{"compound": "monoclinic CrCo₅", "space_group": "Cm", "method": "DFT-r2SCAN", "net moment [μB per formula unit]": 5.49}
{"compound": "cubic Rb₂CeCl₆", "space_group": "Fm3̄m", "method": "DFT-PBE", "net moment [μB per formula unit]": 0.00}
{"compound": "tetragonal ScAsSe", "space_group": "P4/nmm", "method": "DFT-r2SCAN", "net moment [μB per formula unit]": 0.00}
{"compound": "Zr11Rh4In9", "space_group": "Cmmm", "method": "DFT-r2SCAN", "net moment [μB per formula unit]": 0.98}
{"compound": "rock-salt PbSe", "method": "optB86b-vdW", "net moment [μB per formula unit]": 0.00}
{"compound": "orthorhombic TlBaF₅", "space_group": "Pmn2₁", "method": "r2SCAN+rVV10", "net moment [μB per formula unit]": 0.00}
{"compound": "trigonal Sr₃ZrTiRuO₉", "space_group": "P3m1", "method": "DFT-r2SCAN", "remark": "another spin order may be lower", "net moment [μB per formula unit]": 2.00}
{"compound": "C14 Laves phase KAu₂", "space_group": "P6₃/mmc", "method": "DFT-r2SCAN", "net moment [μB per formula unit]": 0.00}